Calculated properties

Ga8Se3S5 (space group Cm) / r2SCAN+D3(BJ) / orientationally averaged effective hole mass (harmonic average): 0.408 mₑ / mixing enthalpy with respect to P-6m2 GaSe and P-6m2 GaS: 6.253 meV atom⁻¹